Q: What does DFT-r2SCAN give for BaY₂H₆ (I4/mmm)?
A: The cell volume V (Z = 2) is 250.9 Å³.

Task: estimate the MACE-MPA-0 (machine-learned potential) result for AlB₄P₄Sb (Imm2).
Answer: cell volume (Z = 2) 289.3 Å³

Task: estimate the MACE-MPA-0 (machine-learned potential) result for MnRu₂As (Fm3̄m).
Answer: unit-cell volume 221.3 Å³, number of formula units Z 4 and volume per atom 13.83 Å³

Q: What does r2SCAN+rVV10 give for chalcopyrite CdGeAs2 (I-42d)?
A: The unit cell volume (Z = 4) is 398.9 Å³.

Q: What does DFT-PBE give for CuPt₃Al₁₂ (Im3̄m)?
A: The unit-cell volume (Z = 2) is 485.8 Å³.

Q: What does DFT-PBEsol give for Cu₃Au₇ (P4/mmm)?
A: The conventional cell volume is 153.4 Å³ and the number of formula units Z is 1.

Task: estimate the DFT-r2SCAN result for KAg₃O₂ (Cmme).
Answer: unit cell volume 523.2 Å³ and number of atoms in the cell 24

Task: estimate the DFT-r2SCAN result for calcium zinc oxysulfide (P6₃mc).
Answer: unit cell volume 138.0 Å³ and number of atoms in the cell 8

Task: estimate the DFT-r2SCAN result for L12 FeNi3 (Pm-3m).
Answer: conventional cell volume 43.41 Å³ and number of atoms in the cell 4

Task: estimate the DFT-r2SCAN result for Li₂TlI₃ (P4̄m2).
Answer: volume of the conventional unit cell (Z = 1) 208.0 Å³

Task: estimate the MACE-MPA-0 (machine-learned potential) result for Y₂Si₃N₄O₃ (P4̄2₁m).
Answer: unit cell volume 287.8 Å³ and number of formula units Z 2

Q: What does DFT-r2SCAN give for Ta₆W₅Mn (Immm)?
A: The unit cell volume is 398.6 Å³, the number of formula units Z is 2 and the volume per atom is 16.61 Å³.

Q: What does HISS give for Ta₃MoO₈ (I4/mmm)?
A: The cell volume V is 242.0 Å³ and the number of formula units Z is 2.

Task: estimate the r2SCAN+SOC result for tantalum disilicide (Cmcm).
Answer: volume of the conventional unit cell 178.9 Å³ and number of atoms in the cell 12

Q: What does r2SCAN+rVV10 give for BiGe2O6 (P-31m)?
A: The unit cell volume is 101.5 Å³ and the number of atoms in the cell is 9.

Q: What does EAM (force field) give for Pt₂Co₃NiCu₆ (Cm)?
A: The unit cell volume (Z = 2) is 279.6 Å³.

Task: estimate the TM result for Ga2AlPS3 (Cm).
Answer: cell volume V (Z = 2) 294.0 Å³

Q: What does PBE+U give for Eu₂Zn₃Sn (Pmc2₁)?
A: The unit-cell volume (Z = 2) is 298.8 Å³ and the volume per atom is 24.90 Å³.

Task: estimate the r2SCAN+D3(BJ) result for LaSc₂LuO₆ (P3m1).
Answer: volume of the unit cell (10 atoms) 126.9 Å³

Task: estimate the DFT-r2SCAN result for ordered Hg₀.₂₅Zn₀.₇₅Se (I4̄2m).
Answer: cell volume 387.8 Å³ and number of atoms in the cell 16

Task: estimate the DFT-PBEsol result for Hg₃SSe₂ (Imm2).
Answer: unit-cell volume (Z = 2) 331.5 Å³ and volume per atom 27.63 Å³

Q: What does TPSS give for TlAuI₂ (C2/m)?
A: The volume of the unit cell is 354.0 Å³ and the number of atoms in the cell is 8.

Task: estimate the DFT-r2SCAN result for AlGe (P3̄m1).
Answer: volume of the unit cell (Z = 2) 95.88 Å³

Q: What does DFT-r2SCAN give for Hf₄MoWPb₂ (P4/mmm)?
A: The unit cell volume is 162.6 Å³ and the number of formula units Z is 1.